Task: estimate the DFT (r2SCAN) result for SrCa4P8 [C2/m].
Answer: static relative permittivity 15.1

Task: estimate the DFT (r2SCAN) result for In4GeS4 [Pa-3].
Answer: static relative permittivity 11.6